First-principles data

CNSeI in Pnma by r2SCAN+D4 -> volume of the unit cell 432.3 Å³, number of formula units Z 4
ZrNbC₂ in P4/mmm by PBE+rVV10L -> volume of the unit cell (4 atoms) 48.41 Å³, volume per atom 12.10 Å³